Computed values

At the r2SCAN+rVV10 level, Cl6 Cu1 Sr2 (space group P21/c, monoclinic) shows a theoretical smallest direct gap of 1.04 eV.

According to r2SCAN+U, Ba4CaPu3O12 (space group C2/m) has an E_hull of 0.0 meV/atom and a density ρ of 7.59 g/cm3.

According to r2SCAN+rVV10 shifted to the HSE06 gap, H3 Li1 Zn1 (space group P21/m, monoclinic) has a long-wavelength refractive index of 1.93, an electronic part of the relative permittivity (εel) of 3.72, an index of refraction at 589 nm of 1.99, a Δn (long-wavelength limit) of 0.150, a Δn(589 nm) of 0.173 and a V-number of 22.

At the DFT (PBEsol) level, Ru2 V1 Zn1 (space group Fm-3m, cubic) (under 10 GPa) shows a V/N of 12.6 Å^3/atom.

At the r2SCAN+DMFT at 600 K with a fixed double counting level, B2 FeRh (space group Pm-3m) shows a proportion of states on the magnetic ions at the poorer edge of the DMFT band gap, defined as 0 if the gap is absent or set by a broad band of 0.00 % and a DMFT lasting moment m averaged over the Fe sites of 2.79 μB.

At the r2SCAN with HSE06 band edges level, Al on Mg's site in MgTi2O2(PO4)2 (space group P21/c) (remark: further charges may be stable) shows an unpaired-spin count for q = +1 of 0.00 and an unpaired-spin count for q = 0 of 1.

According to r2SCAN meta-GGA, Cu6 Ge1 Nb1 S8 (space group P63mc, hexagonal) has a 3d-projected electron count per Cu site in the occupied bands of 9.7, an occupied Cu 3d band centre relative to EF of -2.13 eV, a 4s-projected electron count per Ge site in the occupied bands of 1.3, an occupied Ge 4s band centre relative to EF of -10.34 eV, a 4p-projected electron count per Ge site in the occupied bands of 2.1 and a 4d-projected electron count per Nb site in the occupied bands of 4.2.

At the r2SCAN meta-GGA level, Co1 Cr1 Cu1 H4 Ni1 (space group Cm, monoclinic) shows a net spin moment of 0.00 μ_B/atom.

According to DD-RSH-CAM, a native Se interstitial in bytízite (Cu3SbSe3) has a (0/+1) donor level above the valence band of 0.43 eV and a donor ionization energy (0/+1) of 1.15 eV.

At the HSE06 hybrid DFT level, Cu substituting for Mg in Mg2GaPN4 (space group Pmn21) (12.5% Cu) shows a theoretical ε(lowest unoccupied) − ε(highest occupied) of 2.098 eV, a total spin moment per cell of 1 μB and a largest local magnetic moment (spin contribution) of 0.601 μB.

At the r2SCAN+rVV10 with HSE06 band edges level, a N substitutional on Te in Ba1 Cu1 Te3 Y1 (space group Cmcm, orthorhombic) (4c position, (x, y, z) = (0, 0.93, 0.25), growth chemical potentials minimizing the defect's E_form) shows a midgap formation energy of 2.15 eV.

According to r2SCAN meta-GGA, Ga1 Pd1 Rh1 Zn1 (space group P4mm, tetragonal) has a main component Vzz of the EFG tensor at Pd of -2.76 ×10²¹ V/m², an asymmetry parameter of the electric field gradient at Pd of 0.00, a magnitude of e²qQ/h at the Pd site of 44.1 MHz, a highest Pd NQR frequency of 13.2 MHz, a main component Vzz of the EFG tensor at Zn of 1.00 ×10²¹ V/m² and an asymmetry parameter of the electric field gradient at Zn of 0.00.

At the vdW-DF-cx level, the (001) surface of Ti5VIr6 (space group Immm) (12.1 Å film) (remark: doubtful: it includes the strain energy of another functional's geometry) shows a surface energy γ of 3.21 J/m^2.

According to r2SCAN+rVV10, S1 Se3 Sn1 Ti1 (space group Cm, monoclinic) has an electronic density of states near the Fermi level (within about 0.2 eV) of 0.234 states/eV per atom.

At the r2SCAN+rVV10 shifted to the HSE06 gap level, Ga2 Sb4 Sr3 (space group C2/c, monoclinic) shows a theoretical onset energy in excess of the band gap Eg of 0.81 eV, a direct optical absorption onset E_onset at 10 μm⁻¹ of 1.82 eV, a linear absorption coefficient (direct transitions, 589 nm) of 15 per μm and an ideal solar cell efficiency η (thickness L = 0.5 μm, direct absorption) of 9.0 %.

According to r2SCAN meta-GGA, L12 MnPt3 (space group Pm-3m) (+2% biaxial strain in the (111) plane) has a frequency of the lowest Γ-point optical mode (negative values denote imaginary frequencies) of 107.5 cm-1.

According to r2SCAN+U, Ba1 Mn1 O5 Sr2 (space group I4/mcm, tetragonal) has a dE_g/dP of -4.5 meV/GPa, a theoretical derivative of the band gap with respect to ln V of 0.41 eV, a theoretical volume deformation potential of the minimum direct band gap of 0.42 eV, a logarithmic derivative of the magnetic moment with respect to volume of 0.18 and a K of 89.3 GPa.

At the r2SCAN meta-GGA level, In2 Rh3 Zr2 (space group R-3m, rhombohedral) shows a wavelength of the dip in R(λ) of 440 nm and a R at the reflectance dip of 41 %.

At the r2SCAN meta-GGA level, Ca in dilute solid solution in Si3 W5 (space group I4/mcm, tetragonal) (remark: it replaces W; with a chemical potential of 0.0 eV for the replaced atom) shows a solution energy relative to the elemental solute of 1.39 eV.

At the HSE06 + SOC level, p-type carriers in Pt2 Se3 Tl1 (space group P-3m1, trigonal) shows a maximum S²σ/τ at room temperature of 18 ×10¹⁰ W/(m K² s), a maximum S²σ/τ at 600 K of 44 ×10¹⁰ W/(m K² s) and a maximum S²σ/τ at 900 K of 62 ×10¹⁰ W/(m K² s).

According to vdW-DF2, Ca2 In2 S5 (space group P-3m1, trigonal) (-0.8% isotropic strain within the (0001) plane) has a frequency of the lowest Γ-point optical mode (negative values denote imaginary frequencies) of 26.35 cm-1.

According to DFT (PBEsol), Ti3AlC (space group Pm-3m) (+2.4% biaxial strain in the (001) plane) has a frequency of the lowest Γ-point optical mode (negative values denote imaginary frequencies) of 212.7 cm-1.

According to a photodiode's simulation (drift-diffusion, with HSE06's gap and AMSET on r2SCAN+U's bands), Li3CuO3 (space group P42/mnm) has a product of 3 dB bandwidth and QE of 0.00 GHz and a QE at 670 nm of 0.00 %.

According to r2SCAN meta-GGA, La4 O7 S3 Si2 (space group I41/amd, tetragonal) has a maximum zone-center phonon frequency without the nonanalytic correction of 1012 cm-1, a Raman scattering efficiency of the strongest peak in the 120–400 cm⁻¹ range of 34.2 10⁻⁹ per cm and steradian, an area of the dominant Raman band in the 120–400 cm⁻¹ window normalised to the whole-spectrum area of 8 % and a Raman efficiency summed over all non-longitudinal modes between 120 and 400 cm⁻¹ of 240.1 10⁻⁹ per cm and steradian.

According to HSE06 hybrid DFT, Mg4 Pd2 Sr1 Y1 (space group Amm2, orthorhombic) has a V/N of 23.5 Å^3/atom.

At the r2SCAN meta-GGA level, the (100) face of Si2 Th3 (space group P4/mbm, tetragonal) (Th termination above Si) shows a surface energy γ of 1.52 J/m^2.

At the r2SCAN meta-GGA level, Sc2Ta4In3C3 (space group C2/c) shows a ħω_p of 2.41 eV, a Fermi-surface rms average of vF of 3.02 ×10⁵ m/s, a ρ0λ product of 28.3 ×10⁻¹⁶ Ω m², a smallest principal plasma frequency of 1.80 eV, a ħω_p (max) of 2.67 eV and a resistivity × MFP along the best axis of 23.3 ×10⁻¹⁶ Ω m².

According to r2SCAN meta-GGA, Ba2Ag4AuZn3 (space group P-4m2) has a mean Bader atomic volume of barium of 27.0 Å^3, a mean Bader atomic volume of silver of 24.5 Å^3, a mean Bader atomic volume of gold of 26.6 Å^3 and a mean Bader atomic volume of zinc of 19.1 Å^3.

At the r2SCAN meta-GGA level, Na1 Se4 Ti1 (space group P21/c, monoclinic) shows a closest Se–Se contact distance of 2.35 Å, a dNN(Ti–Se) of 2.39 Å and a dNN(Na–Se) of 2.99 Å.

At the r2SCAN+U+rVV10 level, SrIn2TiF8 (space group P2/m) shows a 2p-projected electron count per F site in the occupied bands of 5.6 and a barycentre of the filled part of the F 2p band referenced to the valence band edge Ev of -5.08 eV.

According to r2SCAN meta-GGA, Ag3 F12 Mg4 (space group Im-3, cubic) has a main component Vzz of the EFG tensor at Ag of 1.39 ×10²¹ V/m², an asymmetry parameter of the electric field gradient at Ag of 0.14, a main component Vzz of the EFG tensor at Mg of 0.26 ×10²¹ V/m², an asymmetry parameter of the electric field gradient at Mg of 0.00, a magnitude of e²qQ/h at the Mg site of 1.25 MHz and a highest Mg NQR frequency of 0.376 MHz.

According to r2SCAN meta-GGA, Li1 N3 Si2 (space group Cmc21, orthorhombic) (T = 600 K) has a lattice thermal conductivity κL of an individual 100 nm crystallite along the a axis of 14 W/mK, a b-axis lattice thermal conductivity of a single 100 nm grain of 17 W/mK and a phonon thermal conductivity in the c direction inside one 100 nm grain of 18 W/mK.